Computed values

Task: estimate the GGA-PBEsol result for ZnAl2GeN4 (No. 121).
Answer: unit cell volume (Z = 2) 174.0 Å³

Task: estimate the PET-OMAD-S (machine-learned potential) result for CaZnAgSi2 (No. 119).
Answer: volume of the conventional unit cell 179.6 Å³, number of atoms in the cell 10 and volume per atom 17.96 Å³

Q: What does rev-vdW-DF2 give for In (R-3m)?
A: The cell volume (hexagonal axes, 9 atoms) is 247.2 Å³.

Task: estimate the rev-vdW-DF2 result for PbCd2S3 (No. 44).
Answer: unit cell volume 348.1 Å³ and number of atoms in the cell 12

Q: What does r2SCAN+rVV10 give for Cs5V2Sb2As2 (No. 12)?
A: The conventional cell volume is 794.0 Å³ and the number of formula units Z is 2.

Task: estimate the PET-OMat-S (machine-learned potential) result for Ga2Al4N5As (No. 8).
Answer: unit-cell volume 302.2 Å³ and number of formula units Z 2

Task: estimate the SevenNet-l3i5 (machine-learned potential) result for BeY2As2Te (No. 187).
Answer: cell volume V 174.8 Å³ and number of formula units Z 1

Task: estimate the r2SCAN meta-GGA result for Co8AlB3 (P422).
Answer: unit-cell volume (12 atoms) 112.9 Å³

Q: What does GGA-PBE give for In2GaAlAs4 (No. 25)?
A: The unit-cell volume is 211.7 Å³, the number of formula units Z is 1 and the volume per atom is 26.46 Å³.

Q: What does DFT-LDA give for Fe2NiB2 (No. 127) (remark: doubtful)?
A: The unit cell volume (Z = 2) is 79.52 Å³ and the volume per atom is 7.952 Å³.

Q: What does DFT-LDA give for ordered Sr0.5Ba0.5Br (No. 166)?
A: The volume of the conventional unit cell (hexagonal axes, 12 atoms) is 511.8 Å³ and the volume per atom is 42.65 Å³.

Task: estimate the r2SCAN+rVV10 result for KH2Br3 (No. 15).
Answer: cell volume 595.9 Å³, number of atoms in the cell 24 and volume per atom 24.83 Å³